Calculated properties

Compound & Space group & Case & Functional & Deformation potential E$_{def}$ of the valence band [eV] \\
\hline
BaNiC$_{2}$ & P4$_{1}$ & temperature: 600, bands: hse06, carriers: holes, doping: 19 & strained cells' levels (r2SCAN, without spin-orbit coupling) & 1.5 \\